Simulation summary

At the HSE12 level, TaNb2Cr2N5 [Imm2] shows a computed energy band gap of 0.00 eV.

According to DFT-HSE06, AlSiO2N [Cc] has a computed energy band gap of 5.97 eV.

According to DFT-HSE06, stannite Cu2ZnSiTe4 [I-42m] (-1.5% uniaxial strain along [110]) has a computed energy band gap of 1.01 eV. Experimentally, unstrained Cu2ZnSiTe4 (stannite, I-42m) has a band gap of 1.47 eV (300 K, direct).

At the DFT-HSE06 level, Pb5SnS6 [C2/m] shows a computed energy band gap of 0.52 eV.

At the HSEsol level, the (11-20) surface of ScPbIO6 [P312] (10.7 Å film) shows a computed energy band gap of 3.44 eV.

At the DFT-HSE06 level, BaTiP2 [R-3m] (on the lattice of BaHfP2) shows a computed energy band gap of 0.00 eV.

At the DD-RSH-CAM level, cubic BN shows a computed energy band gap of 6.67 eV. Experimentally, it has a band gap of 6.4 eV (zincblende, 300 K, indirect).

At the r2SCAN+rVV10 level, Nd5AlSe4 [I4/m] (remark: 4f levels left out) shows a computed energy band gap of 0.00 eV.

At the DFT-r2SCAN level, CaMg3GeN4 [I4_1/a] shows a computed energy band gap of 2.78 eV.

At the r2SCAN+rVV10 level, RbAgBiCl6 [C2] shows a computed energy band gap of 0.66 eV.

According to DFT-PBEsol, Lu4SiSe3 [I4/mmm] has a computed energy band gap of 0.00 eV.

According to DFT-HSE06, a (10-10)-oriented film of La3In2Ge (about 9 Å thick, orientation given in the ordered crystal's axes, with aluminum in place of the outermost indium) has a computed energy band gap of 0.00 eV.